r²SCAN+D4 gives Au₂Lu (P6/mmm) a cell volume V of 60.87 Å³, a number of atoms in the cell of 3 and a volume per atom of 20.29 Å³.

optB86b-vdW predicts that AcPtSb (F-43m) has a cell volume of 343.9 Å³, a number of formula units Z of 4 and a volume per atom of 28.66 Å³.

r²SCAN+rVV10 predicts that SnLa₂S₅ (Pbam) has a unit cell volume of 359.5 Å³ and a number of formula units Z of 2.

r²SCAN+rVV10 gives Hg₅TlCl₁₁ (C2/m) a cell volume V (34 atoms) of 907.1 Å³.

GGA-PBEsol predicts that AlHg₂NaS₄ (I-42m) has a cell volume of 381.5 Å³ and a number of atoms in the cell of 16.

r²SCAN gives SnNi₂Au₂Sb (I4mm) a unit cell volume (Z = 2) of 210.7 Å³.

r²SCAN+U gives Nb₄FeMnO₁₂ (P2₁2₁2) a cell volume V (36 atoms) of 420.5 Å³.

HSE06+D3 gives MgCaSbBr (P-3m1) a cell volume of 229.9 Å³ and a number of atoms in the cell of 8.

GGA-PBEsol gives monoclinic Gd2O3 (C2/m) a unit cell volume (30 atoms) of 424.0 Å³.

r²SCAN predicts that BiZnTi (I4/mmm) has a unit cell volume (Z = 4) of 244.7 Å³.

r²SCAN gives Ag₂Cs₂Si₃C (Pmm2) a unit-cell volume of 356.9 Å³, a number of formula units Z of 1 and a volume per atom of 44.62 Å³.

r²SCAN predicts that sodium zinc antimonide (P6₃/mmc) has a unit cell volume of 156.4 Å³ and a number of formula units Z of 2.